DFT results

Mo$_5$W$_6$Sc (space group Immm) | r2SCAN | ΔE$_{hull}$: 67 meV atom⁻¹ | energy of cohesion: 6.61 eV/atom | density of states at the Fermi level: 0.50 per eV per atom | bare Sommerfeld coefficient: 14.3 mJ/(mol K²) | calculated density: 14.08 g cm⁻³ | spin-orbit-corrected formation energy per atom: 0.070 eV/atom
Zn$_2$K$_3$F$_9$ (space group P-3m1) | r2SCAN | ΔE$_{hull}$: 37 meV atom⁻¹ | energy of cohesion: 3.40 eV/atom | density of states at the Fermi level: 0.35 per eV per atom | bare Sommerfeld coefficient: 11.5 mJ/(mol K²) | calculated density: 3.50 g cm⁻³
MnCrP (space group P-62m) | r2SCAN | energy of cohesion: 3.84 eV/atom | density of states at the Fermi level: 0.35 per eV per atom | bare Sommerfeld coefficient: 2.46 mJ/(mol K²) | calculated density: 5.60 g cm⁻³
AlIn$_2$Pd$_3$Zr$_3$ (space group Amm2) | r2SCAN | ΔE$_{hull}$: 1 meV atom⁻¹ | energy of cohesion: 4.92 eV/atom | density of states at the Fermi level: 0.33 per eV per atom | bare Sommerfeld coefficient: 7.02 mJ/(mol K²) | calculated density: 8.30 g cm⁻³
Co$_3$V$_2$B$_2$ (space group Cmmm) | r2SCAN | ΔE$_{hull}$: 86 meV atom⁻¹ | energy of cohesion: 5.57 eV/atom | density of states at the Fermi level: 0.55 per eV per atom | bare Sommerfeld coefficient: 9.10 mJ/(mol K²) | calculated density: 7.28 g cm⁻³
PdNi$_3$ (space group Pm-3m), fixed Ni$_3$Fe cell | PBEsol+DMFT | coefficient of the T-linear term in the electronic heat capacity: 76.00 mJ/(mol K²)
Pd$_2$KO$_3$ (space group R-3m) | r2SCAN | constant-volume heat capacity at 50 K: 23.4 J/(mol K) | constant-volume heat capacity at 100 K: 53.4 J/(mol K) | constant-volume heat capacity at 200 K: 96.0 J/(mol K) | constant-volume heat capacity at 298 K: 118.8 J/(mol K) | constant-volume heat capacity at 600 K: 140.4 J/(mol K) | constant-volume heat capacity at 1000 K: 146.4 J/(mol K)
Cs3Pb4F12 (space group Im-3m) | r2SCAN | ΔE$_{hull}$: 46 meV atom⁻¹ | energy of cohesion: 3.87 eV/atom | density of states at the Fermi level: 0.15 per eV per atom | bare Sommerfeld coefficient: 6.8 mJ/(mol K²) | calculated density: 5.65 g cm⁻³ | spin-orbit-corrected formation energy per atom: -2.539 eV/atom